Simulation summary

r2SCAN meta-GGA run on KMg4P3 (space group #63) finished: calculated band gap = 2.10 eV
HSE06 hybrid DFT run on LaRh0.75Ti0.25O3 (space group #62), substitutionally disordered alloy finished: calculated band gap = 1.12 eV
PBEsol+DMFT run on Co2NiAl (space group P4/mmm), -3% uniaxial strain along [110], other dimensions held finished: calculated band gap = 0.00 eV
HSE06 hybrid DFT run on Li(NH3)Cl (lithium chloride monoammoniate) (space group #36) finished: calculated band gap = 6.57 eV
HSE06 hybrid DFT run on Be(H2PO2)2 (beryllium hypophosphite) (space group #92) finished: calculated band gap = 7.52 eV
r2SCAN meta-GGA run on CaMgPb2Sr2 (space group #14), 2:2 superlattice finished: calculated band gap = 0.27 eV
r2SCAN meta-GGA run on CuAuAgIn (space group Pmm2), 1 + 1 superlattice finished: calculated band gap = 0.00 eV
HSE06+D3 run on AlGePS (space group #156), cell parameters taken from AlPSiS finished: calculated band gap = 1.70 eV